Simulation summary

According to HISS+SOC, KrF3 [No. 14] (remark: doubtful) has a direction-averaged hole mass m_h (harmonic mean) of 8.049 mₑ.
According to r2SCAN+rVV10 with HSE06 band edges, a F dopant on an O site in V2O3(SeO3)2 [No. 14] (4e site (0.06, 0.54, 0.84)) (remark: further charges may be stable) has a no. of unpaired electrons for defect charge +1 of 0.00 and a no. of unpaired electrons for defect charge 0 of 1.
According to DFT-r2SCAN, YRh2B2C [No. 139] (P = 20 GPa) has a volume of 11 Å³ per atom.
At the DFT-r2SCAN level, Ir2GaB2 [No. 139] shows an E_form of -0.3 eV atom⁻¹.
At the DFT-r2SCAN level, Mn7Fe [No. 225] shows an E_form of 0.1 eV atom⁻¹.
At the r2SCAN+rVV10 level, cubic TiTc(100)/cubic TiN(100) shows an ideal work of separation (W_sep) of 5.30 J m⁻², a d_min (film–substrate) of 2.05 Å and a junction contact potential of 1.34 eV.
At the r2SCAN with HSE06 band edges level, Zr on La's site in La2Ag2O2TeSe [P4mm] (site 1b at 0.5 0.5 0.6) shows a (+/0) charge transition level above the VBM of 1.77 eV and a (+/0) charge transition level below the CBM of 0.28 eV.
According to r2SCAN+U, pyrophanite (MnTiO3) [R-3] has a density ρ of 4.59 g/cm³ and an energy relative to competing phases of -32 meV atom⁻¹. Experimentally, it has a density of 4.54 g/cm³ (pyrophanite, specific gravity of mineral).
According to DFT-r2SCAN, Y2Cu2Zn [No. 127] has an avg. Bader vol. (Y) of 16.4 Å3, an avg. Bader vol. (Cu) of 21.4 Å3 and an avg. Bader vol. (Zn) of 24.3 Å3.
According to sX-LDA, Ta3Al2S6 [No. 155] has an electronic density of states near the Fermi level (within about 0.4 eV) of 0.226 states/eV per atom.
According to DFT-r2SCAN, ScRh2Pt [No. 123] (remark: metallic, and in good metals electrons carry most of the heat) has a κ_el at 300 K from the Wiedemann–Franz relation of 64 W/m·K, a B/G ratio of 1.97, a longitudinal elastic wave velocity (v_l) of 5.37 km/s, a transverse sound velocity of 2.95 km/s, a mean acoustic wave velocity of 3.29 km/s, a T_Debye of 397 K and a minimal lattice thermal conductivity (k_min) of 1.0 W/m·K.
At the DFT (LDA) level, C10H8N2S [No. 2] (P = 3 GPa) shows an electron effective mass of 2.48 mₑ.